First-principles data

Crystal  Symmetry  Theory  Result
tetragonal Pt₃P₂  P-4m2  HSEsol  unit cell volume 75.57 Å³; number of formula units Z 1
Cu2MnSnTe4  I-42m  PET-OMat-S (machine-learned potential)  unit cell volume (16 atoms) 475.4 Å³; volume per atom 29.71 Å³
rhombohedral AgInS₂  R-3m  DFT-PBEsol  unit-cell volume (hexagonal axes) 229.9 Å³; number of formula units Z 3
Co4Mn3Fe  Im-3m  MEAM (force field)  unit cell volume (16 atoms) 183.3 Å³; volume per atom 11.45 Å³
monoclinic V₂SiO₆  Cm  r²SCAN+U  volume of the unit cell (18 atoms) 192.8 Å³
1T-TaTe2  P-3m1  r²SCAN+D4  unit cell volume 83.28 Å³; number of atoms in the cell 3
Mg4Sn4Te3SSe4  P1  DFT-PBEsol  unit cell volume 403.0 Å³; number of atoms in the cell 16
trigonal CsAu₃Se₂  P-3m1  DFT-PBEsol  unit cell volume 177.9 Å³; number of formula units Z 1